Calculated properties

| compound | symmetry | functional | result |
|---|---|---|---|
| LiCr5Te8 | #216 | r²SCAN+rVV10 | field gradient Vzz (Li) 0.00 ×10²¹ V/m² |
| Ca2Cu4As3P | P-4m2 | r2SCAN meta-GGA | field gradient Vzz (Ca) 0.79 ×10²¹ V/m²; field gradient's asymmetry (Ca) 0.03; quadrupole coupling size (Ca) 0.780 MHz; highest NQR line (Ca) 0.167 MHz; field gradient Vzz (P) -7.53 ×10²¹ V/m²; field gradient's asymmetry (P) 0.00 |